cinnabar (HgS), substitutional oxygen impurity at the sulfur site (O_S) by r2SCAN+rVV10 with HSE06 band edges → emission width at 300 K (hole capture at charge -2) 0.45 eV
Sc11Nb3O24 (space group P1, triclinic), niobium-on-scandium antisite defect (Nb_Sc), Wyckoff site 1a, x = 0.18, y = 0.36, z = 0.88 by r2SCAN with HSE06 band edges (remark: further charges may be stable) → emission width at 300 K (hole capture at charge +1) 0.59 eV
Bi3TaO7 (space group P-1, triclinic), bismuth interstitial (Bi_i) by r2SCAN with HSE06 band edges (remark: further charges may be stable) → emission width at 300 K (hole capture at charge +1) 0.55 eV
cubic Hf3N4 (space group I-43d), N vacancy by r2SCAN with HSE06 band edges (remark: further charges may be stable) → emission width at 300 K (electron capture at charge +2) 0.37 eV
alpha-quartz SiO2 (space group P3_221, trigonal), substitutional tin impurity at the silicon site (Sn_Si) by r2SCAN with HSE06 band edges → emission width at 300 K (hole capture at charge -1) 0.90 eV
α-MgSO4, substitutional copper impurity at the magnesium site (Cu_Mg) by r2SCAN with HSE06 band edges → emission width at 300 K (hole capture at charge -1) 0.75 eV
LaTaO4 (space group Cmc21), Eu on La's site by r2SCAN with HSE06 band edges (remark: The perfect crystal gains by a distortion that a defect or a carrier set off in another calculation, so it is probably unstable at 0 K, and these numbers are for the undistorted form) → emission width at 300 K (hole capture at charge -1) 0.51 eV
Au3NbTe4 (space group P-43m, cubic), substitutional cobalt impurity at the niobium site (Co_Nb) by r2SCAN+rVV10 with HSE06 band edges → emission width at 300 K (hole capture at charge -2) 0.25 eV